Calculated properties

LDA gives Mg2PbSe2Te in Cmc2_1 a reciprocal of the direction-averaged inverse hole effective mass of 0.964 m_e. HSE06 gives KCaSbCl6 in P312 (remark: doubtful: two programs disagree under PBEsol) a reciprocal of the direction-averaged inverse hole effective mass of 6.300 m_e. LDA gives Au3TaSe2Te2 in Cmm2 a reciprocal of the direction-averaged inverse hole effective mass of 0.277 m_e. mTASK predicts that In4S4TeSe in Imm2 (remark: doubtful) has a reciprocal of the direction-averaged inverse hole effective mass of 4.567 m_e.